First-principles data

| Formula | Symmetry | observed | Functional | vib. entropy (50 K) [J/(mol K)] | vib. entropy (100 K) [J/(mol K)] | vib. entropy (200 K) [J/(mol K)] | vib. entropy (298 K) [J/(mol K)] | vib. entropy (600 K) [J/(mol K)] | vib. entropy (1000 K) [J/(mol K)] |
|---|---|---|---|---|---|---|---|---|---|
| hexagonal SrAs | P-62m, #189 | - | r2SCAN+rVV10 | 9.8 | 30.2 | 59.8 | 78.8 | 113.0 | 138.4 |
| monoclinic Sr$_2$CuCl$_6$ | P2$_1$/c, #14 | - | r2SCAN+rVV10 | 41.4 | 120.6 | 244.8 | 328.5 | 480.6 | 594.0 |
| Ca4P2O | I4/mmm | - | r2SCAN | 15.4 | 60.2 | 142.8 | 202.3 | 317.8 | 405.3 |
| SrLaCoO4 | I4mm | - | r2SCAN+U | 7.7 | 34.3 | 96.6 | 148.4 | 256.9 | 343.0 |
| GeSi | P-6m2 | - | r2SCAN | 3.8 | 13.6 | 33.6 | 49.4 | 81.6 | 106.4 |
| rhombohedral Sr$_2$Pt$_3$O$_8$ | R-3m, #166 | - | r2SCAN | 20 | 68 | 165 | 252 | 446 | 603 |
| trigonal KSrBiCl$_6$ | P-31c, #163 | - | r2SCAN+rVV10 | 81.0 | 174.6 | 306.0 | 390.6 | 543.6 | 657.9 |
| orthorhombic-I ZrO$_2$ | Pbca, #61 | ZrO2 (phase not stated): standard entropy 50.36 J/(mol K) (298 K) | r2SCAN | 1.5 | 9.3 | 30.6 | 50.7 | 95.1 | 131.7 |
| cubic CoAsS | P2$_1$3, #198 | - | r2SCAN | 1.8 | 12.3 | 41.4 | 65.4 | 113.7 | 151.2 |
| monoclinic Cu$_2$In$_2$SiS$_6$ | Cc, #9 | - | r2SCAN | 48 | 129 | 258 | 351 | 531 | 669 |
| trigonal SrTaAsO$_6$ | P312, #149 | - | r2SCAN | 16.2 | 49.5 | 117.0 | 175.5 | 307.8 | 415.8 |
| Cu2HgSnS4 | I-42m | - | r2SCAN | 48.0 | 112.0 | 213.6 | 284.8 | 418.4 | 518.4 |
| orthorhombic La$_3$SbO$_4$Cl$_4$ | Pmm2, #25 | - | r2SCAN | 31 | 108 | 246 | 347 | 542 | 692 |
| rhombohedral GaGeSe | R-3m, #166 | - | r2SCAN+rVV10 | 13.8 | 37.5 | 76.5 | 103.5 | 153.9 | 191.7 |
| TeSe2 | P21 | - | r2SCAN+rVV10 | 27.0 | 60.3 | 105.3 | 133.5 | 185.1 | 223.2 |
| NiAs-type PtSb | - | - | r2SCAN | 16.0 | 39.4 | 70.2 | 89.4 | 123.8 | 149.2 |
| monoclinic BaP$_3$ | C2/m, #12 | - | r2SCAN | 15.2 | 42.0 | 87.6 | 121.2 | 186.8 | 236.8 |
| rhombohedral Zn$_3$GaAlSe$_6$ | R3, #146 | - | r2SCAN | 51 | 141 | 286 | 386 | 571 | 710 |
| triclinic Li$_2$CuW$_2$O$_8$ | P-1, #2 | - | r2SCAN | 16 | 56 | 151 | 237 | 425 | 581 |
| L10 CoNi | P4/mmm, #123 | - | r2SCAN | 2.2 | 12.4 | 36.0 | 53.4 | 86.6 | 111.8 |
| SrO2 | C2/c | SrO2 (I4/mmm): standard entropy 13 cal/(mol K) (single crystal, 298 K) | r2SCAN | 5.4 | 20.1 | 50.7 | 74.1 | 121.2 | 157.8 |
| rhombohedral Bi$_2$SnSe$_4$ | R-3m, #166 | - | r2SCAN+rVV10 | 60.9 | 145.6 | 255.5 | 322.7 | 443.1 | 532.0 |
| monoclinic YP$_5$O$_{14}$ | C2/c, #15 | - | r2SCAN | 22 | 78 | 200 | 308 | 564 | 790 |
| orthorhombic CdBeTe$_2$ | Pmc2$_1$, #26 | - | r2SCAN+rVV10 | 26.0 | 62.0 | 113.2 | 148.0 | 214.4 | 264.4 |